Calculated properties

Q: What does r2SCAN+rVV10 give for Cs2LaNpS4 (P-3m1)?
A: The convex hull distance ΔE_hull is 2 meV/atom, the cohesive energy per atom is 4.93 eV/atom, the calculated density is 5.10 g/cm³ and the ΔHf (incl. SOC) is -2.035 eV/atom.

Task: estimate the DFT (r2SCAN) result for SmNiB4 (I4/mmm).
Answer: N(EF) 0.29 per eV per atom

Q: What does DFT (r2SCAN) give for Sc2ZrIr3 (#123)?
A: The N(EF) including spin-orbit coupling is 0.39 per eV per atom and the SOC-corrected cohesive energy is 6.48 eV/atom.

Task: estimate the DFT (r2SCAN) result for KCd2AtO6 (#146).
Answer: hole effective mass mh* in the (001) plane 19 m_e and hole effective mass along c 10 m_e

Q: What does r2SCAN+SOC give for electrons in ZnAlAsS (R3m)?
A: The thermoelectric power at 600 K and a carrier density of 1e+18 cm⁻³ is -382 μV K⁻¹, the thermoelectric power at 600 K and a carrier density of 1e+19 cm⁻³ is -194 μV K⁻¹ and the thermoelectric power at 600 K and a carrier density of 1e+20 cm⁻³ is -70 μV K⁻¹.

Task: estimate the hybrid DFT (HSE06) result for a substitutional erbium impurity at the silver site in BeAg2GeS4 (I-4) (multiplicity 2, Wyckoff letter c, fractional position 0, 0.5, 0.25) (remark: further charges may be stable; 4f levels left out).
Answer: (2+/0) CTL above the VBM 1.68 eV and (2+/0) CTL below the CBM 0.98 eV

Q: What does PBEsol+DMFT give for CdNbPt2 (#123)?
A: The largest long-lived d-shell local moment in the paramagnetic state is 0.108 μB, the maximum equal-time d-shell moment is 1.725 μB and the quasiparticle mass enhancement factor m*/mb is 1.075.

Task: estimate the DFT (r2SCAN) result for ZnAlAsSe (#160).
Answer: mean atomic volume 23 Å3/atom

Task: estimate the DFT (LDA) result for La3Al (#221) (remark: doubtful).
Answer: mean Fermi velocity ⟨vF⟩ 3.323 10⁵ m/s

Q: What does r2SCAN with HSE06 band edges give for S_Ge in Ag2GeS3 (#36) (remark: further charges may be stable)?
A: The luminescence band width at 300 K for capture of a hole by the defect with charge -1 is 0.26 eV.

Q: What does PET-OMat-S (machine-learned potential) give for TiSeO5 (#15) (remark: without LO-TO splitting)?
A: The top zone-centre optical mode is 912 cm^-1.

Task: estimate the DFT (r2SCAN) result for Cs3AsO3S (P21/m).
Answer: band gap Eg neglecting spin-orbit coupling (r2SCAN) 4.16 eV

Q: What does r2SCAN+rVV10 give for Hf3TaSe6Te2 (#10)?
A: The wavenumber of the lowest-lying optical phonon at the Brillouin zone centre (negative if imaginary) is 20.22 cm^-1.

Q: What does r2SCAN+U give for Sr2YCu2MnO7 (#46)?
A: The convex hull distance ΔE_hull is 63 meV/atom and the calculated density is 5.51 g/cm³.

Task: estimate the DFT (r2SCAN) result for Ba2YInO5 (#46).
Answer: calculated energy band gap 2.3 eV

Q: What does r2SCAN+rVV10 with HSE06 band edges give for Al on As's site in K3AlAs2 (P-1) (site 2i at 0.3 0.66 0.81, in the growth that favours it most)?
A: The formation energy with the Fermi level at midgap is 1.41 eV.

Task: estimate the hybrid DFT (HSE06) result for ZrTi2S (#63).
Answer: wavenumber of the lowest-lying optical phonon at the Brillouin zone centre (negative if imaginary) 126.4 cm^-1

Task: estimate the r2SCAN+rVV10 result for Ba5SrTe6 (C2/m).
Answer: 11 component of the elastic stiffness tensor in Voigt notation 57.2 GPa, 12 component of the elastic stiffness tensor in Voigt notation 17.0 GPa, 13 component of the elastic stiffness tensor in Voigt notation 24.7 GPa, 22 component of the elastic stiffness tensor in Voigt notation 57.2 GPa, 23 component of the elastic stiffness tensor in Voigt notation 24.7 GPa and 33 component of the elastic stiffness tensor in Voigt notation 49.4 GPa

Q: What does DFT (r2SCAN) give for GdBeScO4 (Pnma)?
A: The shear modulus of elasticity is 72 GPa and the elastic modulus (E) is 190 GPa.

Q: What does DFT (r2SCAN) give for TiNi2 (#63) ([010] axis strained uniaxially by +1%) (remark: doubtful: the average over energy may be far from the value at the Fermi level itself, and can even change the other way)?
A: The electronic DOS in a window of about ±0.2 eV centered on the Fermi energy is 0.856 states/eV per atom.

Task: estimate the DFT (r2SCAN) result for Ba2CaMg16 (#160).
Answer: Ba 5d partial density of states at the Fermi level per eV per Ba atom 1.24 and Ca 3d partial density of states at the Fermi level per eV per Ca atom 0.61

Task: estimate the r2SCAN+rVV10 result for La3YS6 (#148).
Answer: convex hull distance ΔE_hull 64 meV/atom, cohesive energy per atom 6.00 eV/atom and calculated density 4.03 g/cm³

Q: What does r2SCAN+U give for MnGe2O6 (#136) (temp. 300 K)?
A: The κ_lat is 37 W/(m·K), the isotope-pure lattice thermal conductivity (LTC) is 39 W/(m·K), the lattice thermal conductivity κL for 100 nm grains is 19 W/(m·K), the lattice component of thermal diffusivity is 12 mm²/s, the heat capacity at constant volume (Cv) is 3.03 MJ/(m³ K) and the heat-capacity-weighted anharmonic linewidth-to-frequency ratio in percent is 0.80.

Task: estimate the r2SCAN+U result for the (101) face of MgV4O10·4H2O (#2) (top layer OH, then H).
Answer: surface energy 0.5 J/m²